Calculated properties

| Crystal | Space group | Method | Result |
|---|---|---|---|
| tetragonal Al2BeSe4 | I-4 | r²SCAN+rVV10 | unit-cell volume (Z = 2) 309.3 Å³ |
| monoclinic GaN4 | C2/m | r2SCAN | unit cell volume (Z = 2) 94.54 Å³ |
| orthorhombic MoNb4N5 | Amm2 | r2SCAN | conventional cell volume 213.8 Å³; number of atoms in the cell 20 |
| hexagonal NbTeSe | P63mc | vdW-DF3-opt2 | unit cell volume 142.3 Å³; number of formula units Z 2; volume per atom 23.71 Å³ |
| tetragonal VTiH | P4/nmm | r2SCAN | unit cell volume (Z = 2) 66.12 Å³ |
| triclinic AuPbSnBr7 | P1 | r²SCAN-L | conventional cell volume (Z = 1) 321.4 Å³ |
| triclinic Ga3Al3N3P2As | P1 | PET-OMat-S (machine-learned potential) | unit cell volume (Z = 2) 377.2 Å³ |
| trigonal Al2ZnY3 | P-3m1 | PBEsol | unit cell volume 268.7 Å³; number of formula units Z 2 |
| MgZnO2 | P-4m2 | PBE | volume of the conventional unit cell 49.07 Å³; number of formula units Z 1; volume per atom 12.27 Å³ |
| SrCaNCl | R3m | vdW-DF-cx | cell volume V (hexagonal axes, 12 atoms) 247.4 Å³ |
| CaV2O6 | C2/m | HSE06 | cell volume (18 atoms) 272.5 Å³; volume per atom 15.14 Å³ |
| trigonal PbCa2I6 | P-31m | vdW-DF3-opt2 | unit cell volume 365.8 Å³; number of atoms in the cell 9 |